Calculated properties

Calculations on I4/mmm Pt2Si(100) on R-3m Ba3V2O8(0001), fit 4 with r2SCAN+rVV10 yield a minimum atom–atom distance between film and substrate of 3.05 Å and a potential step due to the interface dipole of 1.39 eV.
Calculations on Gd3As2Bi [P-3m1] with HSE06 yield a net magnetization of 3.5 μB per atom.